First-principles data

[DFT-r2SCAN] Ta2Nb3Ru [Cmmm]: E_form = -0.17 eV/atom
[rVV10] Pt2NbSe4Te2 [C2/m]: E_form = -0.29 eV/atom
[DFT-r2SCAN] Al2Ag3Sr3 [Pnma]: E_form = -0.28 eV/atom
[r²SCAN+rVV10] SnGeSe3 [P-31m]: E_form = -0.34 eV/atom
[r²SCAN+U] Fe3Te4O12 [P21/c]: E_form = -1.35 eV/atom
[DFT-r2SCAN] ZnMgCa2N [P4/mmm]: E_form = -0.52 eV/atom
[r²SCAN+rVV10] Rb3CeNp2S6 [C2/m]: E_form = -2.00 eV/atom
[PET-OMat-S (machine-learned potential)] Co3AgCu4 [P2/m]: E_form = 0.22 eV/atom
[DFT-r2SCAN] RhSb [P63/mmc]: E_form = -0.52 eV/atom
[PET-OMat-S (machine-learned potential)] Na2SnICl3 [Amm2]: E_form = -1.48 eV/atom
[DFT-r2SCAN] Ti6CN5 [C2/m]: E_form = -1.81 eV/atom
[rMS-RPBEl] Ba2Mg4Se5S [C2]: E_form = -1.53 eV/atom
[DFT-r2SCAN] SrCa3O4 [Pm-3m]: E_form = -3.11 eV/atom
[DFT-PBEsol] Mg2Hg4SeTe5 [Cm]: E_form = -0.39 eV/atom
[r²SCAN+rVV10] PdBa4 [P2/m]: E_form = -0.27 eV/atom
[r²SCAN+rVV10] InTlP2S6 [P-1]: E_form = -0.51 eV/atom